Calculated properties

At the r2SCAN meta-GGA level, Ag4RhF7 (F-43m, cubic) shows a unit-cell volume (Z = 4) of 883.2 Å³.
According to r2SCAN+SOC, MgTiAuPd (F-43m, cubic) has a unit-cell volume of 261.0 Å³ and a number of atoms in the cell of 16.
At the r2SCAN+U level, TaVMoO6 (P-31c, trigonal) shows a unit-cell volume (18 atoms) of 199.4 Å³.
At the GGA-PBEsol level, Pb2Si (P3m1, trigonal) shows a unit-cell volume of 198.9 Å³ and a number of atoms in the cell of 6.
At the HSE06 hybrid DFT level, HfSi31 (I-43m, cubic) shows a unit-cell volume of 1319 Å³, a number of atoms in the cell of 64 and a volume per atom of 20.61 Å³.
At the MACE-MPA-0 (machine-learned potential) level, HgPbO3 (R3c) shows a unit-cell volume (hexagonal axes) of 443.6 Å³, a number of formula units Z of 6 and a volume per atom of 14.79 Å³.
At the DFT-LDA level, Ge (germanium) shows a unit-cell volume (8 atoms) of 174.8 Å³.
At the r2SCAN+rVV10 level, ZrSnTe (P4/nmm, tetragonal) shows a unit-cell volume (6 atoms) of 145.5 Å³ and a volume per atom of 24.25 Å³.
At the PET-MAD-S 1.6 (machine-learned potential) level, BaZrS3 (P63/mmc) shows a unit-cell volume of 257.6 Å³, a number of formula units Z of 2 and a volume per atom of 25.76 Å³.
At the r2SCAN meta-GGA level, Ba2LaS3 (P-3m1) shows a unit-cell volume of 180.2 Å³, a number of atoms in the cell of 6 and a volume per atom of 30.03 Å³.
At the MACE-MPA-0 (machine-learned potential) level, AgAlTiTe4 (I-4, tetragonal) shows a unit-cell volume of 475.5 Å³, a number of formula units Z of 2 and a volume per atom of 33.97 Å³.
At the GGA-PBEsol level, FeCoF2Cl2 (Cmmm) shows a unit-cell volume (Z = 2) of 177.3 Å³.